Simulation summary

r2SCAN shifted to the HSE06 gap run on Hg3S2F2 in No. 199 finished: direct-transition absorption onset at α = 10 × 10⁴ cm⁻¹ = 4.15 eV, direct absorption coefficient at 589 nm = 0.00 per μm, theoretical maximum power conversion efficiency of a 0.5 μm thick solar cell from direct absorption = 1.4 %
DFT (r2SCAN) run on HfZrO in No. 14 finished: elastic constant C46 = -0.8 GPa
DFT (r2SCAN) run on Ca2RuZn2 in No. 71 finished: imaginary part of the interband dielectric function at 3 eV = 9.0, imaginary part of the interband dielectric function at 5 eV = 2.8
r2SCAN+rVV10 run on PtSi(101) (Pnma)/GeF2(011) (P2_12_12_1) junction (remark: this method failed a lab check: work of separation) finished: interfacial work of separation = 0.715 J m-2
DFT (r2SCAN) run on ordered Ge0.5Si3.5C in No. 1 finished: a-axis lattice constant = 3.559 Å, lattice parameter b = 6.133 Å, c-axis lattice parameter = 8.068 Å, crystal density = 3.028 g/cm^3, average nearest-neighbour interatomic distance = 2.098 Å, average distance between Ge and its 4 nearest neighbours = 2.170 Å
DFT (r2SCAN) run on BaCuAsF in No. 129 finished: size of the Cu NMR quadrupolar coupling CQ = 1.26 MHz, frequency of the uppermost Cu NQR line = 0.628 MHz, arsenic electric field gradient (Vzz) = 2.28 ×10²¹ V/m², arsenic electric field gradient (EFG) asymmetry parameter = 0.00, size of the As NMR quadrupolar coupling CQ = 17.1 MHz, frequency of the uppermost As NQR line = 8.56 MHz
DFT (r2SCAN) run on MgZnO2 in Pna21, at 600 K finished: lattice thermal conductivity = 11 W/(m K), isotopically pure κph = 11 W/(m K), κL at 100 nm grain size = 6.9 W/(m K), thermal diffusivity due to phonons = 3.4 mm²/s, isochoric heat capacity per unit volume = 3.26 MJ/(m³ K), heat-capacity-weighted phonon–phonon linewidth in per cent of frequency = 2.1
r2SCAN+D3(BJ) run on ordered W0.75Mo0.25SeTe in No. 8 finished: directionally averaged hole effective mass (harmonic mean) = 1.155 m0
r2SCAN+rVV10 run on P63/mmc Re(10-10) on Pnma GeS(100) finished: minimum interfacial distance = 2.39 Å, potential step due to the interface dipole = 0.77 eV
DFT (r2SCAN) run on hexagonal ZnS, inner-shell 2p electrons of Zn atoms, reference: zinc, in space group 194 finished: core-level binding energy referenced to the VBM = 1020.98 eV, XPS binding energy shift = -0.82 eV, core-level binding energy shift due to initial-state effects = -2.08 eV, final-state contribution to the core-level shift = 1.26 eV
r2SCAN with HSE06 band edges run on Cu2HgSnS4 in No. 121, point defect Mn_Sn, Δμ at the growth limit of lowest defect ΔHf (remark: further charges may be stable) finished: formation energy in the -2 charge state with the Fermi level at the valence band maximum = 2.16 eV
DFT (r2SCAN) run on Ti3NiO in Cmcm finished: shear modulus = 93.2 GPa, Young's modulus (Y) = 240 GPa, lateral contraction ratio ν = 0.29, crystal density = 5.75 g/cm^3, B = 188 GPa, AU = 0.11
DFT (r2SCAN) run on MoPt6Zn in No. 123 finished: N(EF) including spin-orbit coupling = 0.52 per eV per atom
hybrid DFT (HSE06) run on half-Heusler ZrCoSb finished: calculated bandgap energy = 1.57 eV
DFT (r2SCAN) run on W3Al2GeSi3 in No. 5 finished: average vacancy-set energy = 2.12 eV
r2SCAN+rVV10 run on C9H14F6N3P in No. 2 finished: average C Bader charge = 0.41 e, average H Bader charge = 0.09 e, average P Bader charge = 3.99 e, average N Bader charge = -1.33 e, average F Bader charge = -0.83 e
DFT (r2SCAN) run on CaFe2As2 in I4/mmm finished: B0 = 62 GPa
r2SCAN+rVV10 run on In(101) (I4/mmm)/V8N(100) (P4_2/mnm) junction finished: interfacial work of separation = 2.82 J m-2, minimum interfacial distance = 2.64 Å, work function of the film minus that of the substrate = -0.946 eV
DFT (r2SCAN) run on Pd2CuGe in Cmcm finished: Pd-4d N(EF) per eV per Pd atom = 0.41, Cu-3d N(EF) per eV per Cu atom = 0.12, Ge-4s N(EF) per eV per Ge atom = 0.11, Ge-4p N(EF) per eV per Ge atom = 0.55
DFT (r2SCAN) run on Mg14CoNi in Amm2 finished: formation energy = 0.07 eV per atom
DFT (r2SCAN) run on Na4AgTeO6 in No. 15 finished: energy above the convex hull = 0.0 meV/atom, cohesive energy = 3.67 eV per atom, crystal density = 4.74 g/cm^3, formation energy with SOC = -1.454 eV per atom
r2SCAN+rVV10 run on K3H2Br in No. 164 finished: average K Bader charge = 0.80 e, average H Bader charge = -0.79 e, average Br Bader charge = -0.83 e
DFT (r2SCAN) run on NaCuPaS3 in No. 63 finished: average Na Bader charge = 0.89 e, average Cu Bader charge = 0.41 e, average Pa Bader charge = 2.18 e, average S Bader charge = -1.16 e
r2SCAN+rVV10 run on Cmcm TiSi2(010) on P42/nmc HfO2(001) (remark: this method failed a lab check: work of separation) finished: interfacial work of separation = 2.42 J m-2
DFT (r2SCAN) run on BaReOsB2 in I-4m2, (001) surface finished: surface energy = 0.78 J m-2
DFT (r2SCAN) run on Y2SnSi2 in No. 127 finished: average Y Bader charge = 1.59 e, average Sn Bader charge = -0.55 e, average Si Bader charge = -1.31 e
hybrid DFT (HSE06) run on Ta2GaC MAX phase in No. 194, -1.2% [1-100] uniaxial strain finished: mean density of states in a window of roughly ±0.2 eV centred on EF = 0.294 states/eV per atom, strain-induced change in total energy = 2.028 meV/atom, stress along the uniaxial loading direction (positive for tension) = -3.896 GPa
r2SCAN+U run on BaMgCoF7 in No. 14 finished: number of electrons in occupied 5p states per Ba atom = 6.0, occupied Ba 5p band centre relative to the VBM = -8.63 eV, number of electrons in occupied 3d states per Co atom = 6.6, occupied Co 3d band centre relative to the VBM = -4.25 eV, number of electrons in occupied 2p states per F atom = 5.8, occupied F 2p band centre relative to the VBM = -1.87 eV
DFT (r2SCAN) run on Fr2AgGa3F12 in No. 166 finished: r²SCAN energy gap without spin-orbit interaction = 3.20 eV
r2SCAN+rVV10 run on CsICl2(11-20) (R-3m)/CaAgAs(10-10) (P-62m) junction finished: minimum interfacial distance = 2.53 Å
DFT (r2SCAN) run on PdZnIn in I4/mmm finished: maximum ρλ over the transport axes = 10.7 ×10⁻¹⁶ Ω m²
DFT (r2SCAN) run on Sc11Nb3O24 in No. 1 (remark: signs depend on the cell's orientation) finished: piezoelectric charge coefficient d11 = -0.5 pC/N, piezoelectric charge coefficient d12 = 0.3 pC/N, piezoelectric charge coefficient d13 = 0.6 pC/N, piezoelectric charge coefficient d14 = -4.6 pC/N, piezoelectric charge coefficient d15 = -0.4 pC/N, piezoelectric charge coefficient d16 = 1.9 pC/N